1. CaCuIn3 [I4mm, #107]: r2SCAN R(450 nm) 68 %, R(550 nm) 59 %, R(633 nm) 62 %, R(650 nm) 63 %
2. Hf3Ni2CuAl3 [P-62m, #189]: r2SCAN R(450 nm) 60 %, R(550 nm) 58 %, R(633 nm) 57 %, R(650 nm) 57 %
3. MgPd2Al3 [P6/mmm, #191]: r2SCAN R(450 nm) 60 %, R(550 nm) 67 %, R(633 nm) 74 %, R(650 nm) 75 %
4. Sc2Ir3Ga [P63/mmc]: r2SCAN R(450 nm) 56 %, R(550 nm) 49 %, R(633 nm) 52 %, R(650 nm) 53 %
5. SrAg6Al6 [Immm, #71]: r2SCAN R(450 nm) 65 %, R(550 nm) 66 %, R(633 nm) 69 %, R(650 nm) 69 %
6. YMg5Pd [Cmcm, #63]: r2SCAN R(450 nm) 71 %, R(550 nm) 72 %, R(633 nm) 73 %, R(650 nm) 74 %
7. SrNi4Al8 [I4/mmm, #139]: r2SCAN R(450 nm) 55 %, R(550 nm) 48 %, R(633 nm) 46 %, R(650 nm) 47 %
8. Ca3NiP4 [Immm, #71]: r2SCAN R(450 nm) 30 %, R(550 nm) 31 %, R(633 nm) 37 %, R(650 nm) 39 %
9. ThMn2Ge2 [I4/mmm, #139]: r2SCAN R(450 nm) 46 %, R(550 nm) 51 %, R(633 nm) 51 %, R(650 nm) 50 %
10. Mg8Au [I4/mmm, #139]: r2SCAN R(450 nm) 88 %, R(550 nm) 88 %, R(633 nm) 86 %, R(650 nm) 86 %
11. CaPtAl2 [Cmcm]: r2SCAN R(450 nm) 46 %, R(550 nm) 45 %, R(633 nm) 55 %, R(650 nm) 56 %
12. Y2Ir3PtSi4 [P-4m2, #115]: r2SCAN R(450 nm) 39 %, R(550 nm) 50 %, R(633 nm) 56 %, R(650 nm) 56 %
13. CaThRh4 [F-43m, #216]: r2SCAN R(450 nm) 52 %, R(550 nm) 55 %, R(633 nm) 68 %, R(650 nm) 68 %
14. BaAu4Al4 [P42/nmc]: r2SCAN R(450 nm) 59 %, R(550 nm) 58 %, R(633 nm) 62 %, R(650 nm) 63 %
15. Ag9In2Bi [P4/mmm, #123]: r2SCAN R(450 nm) 69 %, R(550 nm) 72 %, R(633 nm) 79 %, R(650 nm) 81 %
16. Y3RuAl3Ge2 [P-62m, #189]: r2SCAN R(450 nm) 52 %, R(550 nm) 46 %, R(633 nm) 48 %, R(650 nm) 47 %